Task: estimate the PET-OMat-S (machine-learned potential) result for iron (space group I4/mmm, No. 139) (remark: doubtful).
Answer: unit cell volume 20.66 Å³, number of atoms in the cell 2 and volume per atom 10.33 Å³

Task: estimate the GGA-PBEsol result for Cu2AlIn5P4S4 (space group I-42m, No. 121).
Answer: unit cell volume 716.2 Å³, number of formula units Z 2 and volume per atom 22.38 Å³

Task: estimate the PET-MAD-S 1.6+D3(BJ) (machine-learned potential) result for IAtCl2 (space group P-1, No. 2).
Answer: cell volume 278.6 Å³, number of atoms in the cell 8 and volume per atom 34.82 Å³

Task: estimate the r²SCAN+rVV10 result for HfTi2Se6 (space group P-31m, No. 162).
Answer: cell volume 208.4 Å³ and number of atoms in the cell 9

Q: What does r²SCANh give for Ba2LuTaO6 (space group Fm-3m)?
A: The volume of the conventional unit cell (40 atoms) is 586.8 Å³.

Task: estimate the r²SCAN result for ScPtGa (space group Pnma, No. 62).
Answer: conventional cell volume 207.1 Å³ and number of formula units Z 4

Q: What does r²SCAN+rVV10 give for CuRuO5 (space group P-1, No. 2)?
A: The cell volume V (Z = 10) is 770.0 Å³.

Task: estimate the r²SCAN result for BaSr3O4 (space group Pm-3m).
Answer: unit cell volume 146.5 Å³ and number of formula units Z 1

Q: What does GGA-PBE give for HfZrO4 (space group Pmn21)?
A: The unit cell volume (12 atoms) is 155.5 Å³.

Task: estimate the GGA-PBEsol result for Sn4SSe3 (space group R-3m, No. 166).
Answer: cell volume V (hexagonal axes) 615.4 Å³ and number of formula units Z 3

Q: What does r²SCAN give for Na5Fe4O8 (space group P1)?
A: The volume of the conventional unit cell is 224.9 Å³ and the number of atoms in the cell is 17.

Task: estimate the r²SCAN+D3(BJ)-ATM result for Mg2ScSn3 (space group Cmmm, No. 65).
Answer: volume of the unit cell (12 atoms) 270.7 Å³